## NbPd2Te3 (space group P21/m)
r2SCAN meta-GGA results
magnetic moment: 0.00 μB/atom